DFT results

WAlS4 in Cmmm was studied in DFT-HSE06, where its unit cell volume (Z = 2) equals 227.0 Å³.

LuAlO3 in No. 161 was studied in DFT-PBE, where its unit cell volume (hexagonal axes) equals 310.6 Å³ and its number of atoms in the cell equals 30.

ZnHg4Se2Te3 in I-4m2 was studied in DFT (LDA), where its unit cell volume (20 atoms) equals 583.4 Å³ and its volume per atom equals 29.17 Å³.

Within DFT-r2SCAN, BaAuGe in P-6m2 is found to have a unit cell volume of 84.72 Å³ and a number of formula units Z of 1.

Within PET-OMAD-S (machine-learned potential), Zr2Mg in I4/mmm is found to have a unit cell volume (Z = 2) of 133.2 Å³.

Within r2SCAN+rVV10, BaAl3Si in No. 107 is found to have a unit cell volume (Z = 2) of 222.8 Å³.

Within DFT-r2SCAN, In4Al2NSb5 in No. 156 is found to have a unit cell volume (12 atoms) of 360.0 Å³.

TaZnAl2 in No. 123 was studied in vdW-DF3-opt2, where its unit cell volume equals 61.10 Å³ and its number of formula units Z equals 1.

YPo in No. 225 was studied in DFT-HSE06, where its unit cell volume equals 251.1 Å³ and its number of formula units Z equals 4.

Within PET-MAD-S 1.6+D3(BJ) (machine-learned potential), CuHg2BS4 in No. 5 is found to have a unit cell volume (16 atoms) of 301.9 Å³.

PdNi2 in Fmmm was studied in DFT-PBEsol, where its unit cell volume (Z = 4) equals 142.7 Å³.

Within DFT-PBE, B2 AlRu in Pm-3m is found to have a unit cell volume (2 atoms) of 27.06 Å³ and a volume per atom of 13.53 Å³.

Within DFT-r2SCAN, Fe2(NH3)2Se3 in R32 is found to have a unit cell volume (hexagonal axes) of 657.9 Å³ and a number of formula units Z of 3.

Pd6Au3In2Sb in Immm was studied in DFT-PBEsol, where its unit cell volume (24 atoms) equals 394.9 Å³.

FeGe2 in I4/mcm was studied in r2SCAN+rVV10, where its unit cell volume equals 169.3 Å³, its number of formula units Z equals 4 and its volume per atom equals 14.11 Å³.

Within GAM, monoclinic SrAl2O4 is found to have a unit cell volume (28 atoms) of 398.9 Å³.